DFT results

- B2TeO6 (space group P2_1/c, no. 14): r2SCAN high-frequency relative permittivity 3.13, frequency of the lowest-lying optic mode at the zone centre 86 cm-1, highest zone-centre vibrational frequency including the LO shift 1455 cm-1, average frequency of the IR-active modes 358 cm-1
- ordered Ga0.25Al0.75N (space group P-4m2, no. 115), +3% uniaxial strain along [001], other dimensions held: PET-OMAD-S (machine-learned potential) lowest q = 0 optical phonon frequency ν_opt (minus sign if imaginary) 171.5 cm-1
- Ga2AlN3 (space group P3m1, no. 156): PBEsol V/N 11.1 Å³ per atom
- AgBiBr4 (space group Imma): HSE06 computed direct gap Eg^dir 2.54 eV
- hexagonal LiO (space group P63/mmc), at 4.5 GPa: PBEsol lowest q = 0 optical phonon frequency ν_opt (minus sign if imaginary) 147.8 cm-1, Tr(κL)/3 at 300 K 9.007 W/mK, in-plane (⊥ c) lattice thermal conductivity at 300 K 10.08 W/mK, c-axis lattice thermal conductivity at 300 K 6.862 W/mK, average lattice thermal conductivity of the isotopically pure crystal at 300 K 9.110 W/mK
- BeZnS2 (space group P-4m2, no. 115), +1% uniaxial strain along [100], other dimensions held: PW91 average electron effective mass 0.42 mₑ
- Cs2CrBr4 (space group P4/mmm): r2SCAN+U+rVV10 computed direct gap Eg^dir 2.79 eV
- AgZn (space group Fd-3m, no. 227): r2SCAN ρ 9.118 g/cc, mean nearest-neighbour distance 2.737 Å, a-axis lattice constant 6.320 Å, average distance from the Ag site to its 8 nearest neighbors 2.737 Å
- CaMg4O5 (space group R-3m): HSE06 enthalpy of formation -2.77 eV atom⁻¹
- LaH3 (space group P6_3cm, no. 185): r2SCAN ρ 4.83 g/cc, signed distance to the hull of all other phases (positive above) -34 meV atom⁻¹, crystal binding energy relative to isolated atoms 3.42 eV atom⁻¹ [observed: LaH3 (face-centred cubic, Fm-3m): density 5.36 g/cm³]
- HfRuH3 (space group Cmcm): r2SCAN magnetic moment per atom 0.00 Bohr magnetons per atom
- ordered Sn0.5Ge0.5S (space group Cc, no. 9): PET-OMat-S (machine-learned potential) (remark: doubtful: it includes the strain energy of another functional's geometry) configurational energy (Pmn21 ordering taken as zero) -8.647 meV atom⁻¹